Li₂Pt₃S₄ (P2₁/c) by r2SCAN+rVV10 -> D_calc 8.40 g/cc, decomposition energy ΔE_d (compound minus competing phases) 33 meV atom⁻¹, energy of cohesion 4.58 eV/atom